Simulation summary

Ge1 Hf1 Nb1 (Pnma, #62) by r2SCAN → ε″ (interband, 3 eV) 14, ε″ (interband, 5 eV) 11
T2-phase Ta$_5$GeB$_2$, (101) slab, top layer a half layer of Ta, then Ta and B by r2SCAN → outward displacement of the outermost Ta atoms relative to the slab centre -0.11 Å
EuCuTeF (P4/nmm), (101) surface, ending in Te over CuF, from the bulk band edges by HSE06 → surface electron affinity χ 2.6 eV
C1 Cl1 La1 N2 (P2$_1$/m, #11), missing Cl atom (VCl), in equilibrium with the phases into which the crystal would decompose by r2SCAN with HSE06 band edges → formation energy with the Fermi level at midgap 0.30 eV
RbSr2Nb3O10 (P4/mmm) by r2SCAN → ⟨V$_{Bader}$⟩(Rb) 28.3 Å^3, ⟨V$_{Bader}$⟩(Sr) 15.8 Å^3, ⟨V$_{Bader}$⟩(Nb) 9.2 Å^3, ⟨V$_{Bader}$⟩(O) 14.8 Å^3
Cu1 Eu1 F1 Se1 (P4/nmm, #129) by r2SCAN → average frequency weighted by the Eu partial VDOS 98 cm-1, average frequency weighted by the Cu partial VDOS 88 cm-1, average frequency weighted by the Se partial VDOS 139 cm-1, average frequency weighted by the F partial VDOS 254 cm-1
Co3 Ni4 (I4/mmm, #139), +0.8% uniaxial strain along [001] by PET-OMat-S (machine-learned potential) → elastic strain energy 0.375 meV per atom, uniaxial stress (+ tensile, − compressive) 1.356 GPa
Ca1 In7 Ni5 (Imm2, #44) by r2SCAN → ε″ (interband, 0.5 eV) 87, ε″ (interband, 0.75 eV) 57, ε″ (interband, 1 eV) 44, ε″ (interband, 1.25 eV) 29, ε″ (interband, 1.5 eV) 19, ε″ (interband, 2 eV) 16
Ga$_2$O$_3$(100) (β-gallia type)/Pd(111) interface by r2SCAN+rVV10 → equilibrium interfacial distance d$_0$ 2.34 Å
α-NaVO3 (C2/c) by r2SCAN → m$_e$* (DOS) 22 m_e, effective density of states in the conduction band at 300 K 2.5e+21 cm^-3, energy separation to the next conduction band 0.00 eV, m$_h$ 5.8 m_e, valence band DOS mass 9.0 m_e, N$_v$ at 300 K 6.7e+20 cm^-3
Zr3Ni4Ge4 (Immm), +1.5% shear strain between [100] and [010] by PET-OMat-S (machine-learned potential) → elastic strain energy 1.061 meV per atom, σ$_{shear}$ 1.482 GPa
C$_{16}$H$_6$CoN$_{10}$ (P2$_1$/c, #14) by HSE06 → theoretical band-gap energy 3.4 eV
Al2 Ir3 Y1 (P6/mmm, #191) by r2SCAN → color coordinate L* 82, CIELAB red-green coordinate a* -4, CIE b* 2, CIE 1976 a,b chroma 4
amorphous Zn70Zr22In8 oxide by r2SCAN+rVV10 (remark: a learned potential made the glass; this method failed its lab check; its conductivities tend to be low) → κ$_{AF}$ at 600 K 0.955 W/m·K
Cl3 H3 S1 Se2 Zr3 (Cm, #8) by r2SCAN+D3(BJ) → average distance between S and its 6 nearest neighbours 2.598 Å, average distance between Se and its 6 nearest neighbours 2.706 Å
YZrPd2 (Amm2) by r2SCAN → ρλ figure of merit along the worst transport axis 16.8 ×10⁻¹⁶ Ω m²